| Formula | Symmetry | Case | Theory | Result |
|---|---|---|---|---|
| alpha-quartz silica | P3₂21 | aluminum-carbon pair (Al_{Si}–C_{Si}) | hybrid DFT (HSE06) | magnetic moment (q = +1) 2 μ_B; magnetic moment (q = 0) 1 μ_B; magnetic moment (q = -1) 0 μ_B |
| cassiterite (tin dioxide) | - | antimony-vacancy pair (Sb_{Sn}–Va_{O}) | hybrid DFT (HSE06) | magnetic moment (q = +3) 0 μ_B; magnetic moment (q = +1) 0 μ_B |